crystal; symmetry; case; method; remark; result
Si(111) contacted by Ta2Si, with interfacial Pt; -; -; r2SCAN meta-GGA; -; interfacial energy γ 0.78 J/m^2
tetragonal HgZnCuBTe4; I-4, No. 82; -; HSE06 hybrid DFT; -; E_form -0.19 eV/atom
triclinic SrCaCoP2O8; P-1, No. 2; 300 K; r²SCAN+U; -; "frequency at 50% cumulative lattice thermal conductivity for 100 nm grains 58 1/cm; frequency at 90% cumulative lattice thermal conductivity for 100 nm grains 187 1/cm"
tetragonal MnAgOTe; P4/nmm, No. 129; -; r2SCAN meta-GGA; -; "EFG tensor eigenvalue V_zz for O -5.66 ×10²¹ V/m²; asymmetry parameter of the electric field gradient at O 0.00; modulus of the oxygen nuclear quadrupole coupling e²Qq/h 3.51 MHz; highest O NQR frequency 1.05 MHz; EFG tensor eigenvalue V_zz for Te -24.4 ×10²¹ V/m²; asymmetry parameter of the electric field gradient at Te 0.00"
CrRuAs2; Pmn21; -; r2SCAN meta-GGA; metallic, and in good metals electrons carry most of the heat; "B/G ratio 1.79; longitudinal elastic wave velocity (v_l) 5.49 km s⁻¹; shear sound velocity 3.10 km s⁻¹; Debye velocity 3.45 km s⁻¹; θ_Debye 412 K; amorphous limit of the lattice thermal conductivity 1.0 W/(m·K)"
KNaWO2F4; P4/nmm; -; r2SCAN meta-GGA; -; "E above hull 148 meV atom⁻¹; cohesive energy per atom 4.83 eV/atom; theoretical density 3.98 g/cc; formation energy per atom including spin-orbit coupling -2.699 eV/atom"
β-Ga1.75Al0.25O3/β-AlGaO3 heterostructure, pseudomorphic on β-Al0.5Ga1.5O3(010); -; -; a dielectric-dependent hybrid + spin-orbit coupling; this method failed a lab check: barrier for holes; VBO (β-Ga1.75Al0.25O3 relative to β-AlGaO3) 0.0299 eV
rhombohedral AlIn6Sb3As4; R3m, No. 160; -; MACE-MPA-0 (machine-learned potential); -; "isotropic shear modulus μ (Hill approximation) 20.04 GPa; Young's modulus E in the Hill approximation 53.25 GPa; c11 77.49 GPa; c12 37.53 GPa; c13 41.56 GPa; c33 70.13 GPa"
tetragonal GaCa2SrN; P4/mmm, No. 123; -; r²SCAN+rVV10; -; maximum ρλ over the transport axes 32.9 ×10⁻¹⁶ Ω m²
hexagonal TlAgPd; P63/mmc, No. 194; -; r²SCAN+rVV10; -; magnetic moment 0.00 μ_B/atom
orthorhombic NbCa2N3; Cmce, No. 64; -; r2SCAN meta-GGA; has imaginary modes; "most negative phonon frequency -109 1/cm; max. phonon frequency 937 1/cm"
Bi2CdS4; C2/m; -; DFT (PBEsol); -; E_form -0.46 eV/atom
tetragonal SnIn2ZnAs4; I-42m, No. 121; -; r²SCAN+rVV10; -; "rms displacement of As along c at 298 K 0.099 Å; r.m.s. amplitude of thermal vibration of As transverse to the c-axis at T = 298 K 0.099 Å"
tetragonal Ce5NaS8; I-4, No. 82; -; r2SCAN meta-GGA; -; magnetic moment 0.21 μ_B/atom
trigonal Cd3Mg3S4Te2; P3m1, No. 156; lattice parameters set to Mg3Zn3S4Te2 values; r²SCAN+SOC; -; calculated bandgap 0.73 eV
PbGeO4; P-421m; on the lattice of SnGeO4; HISS; -; calculated bandgap 3.56 eV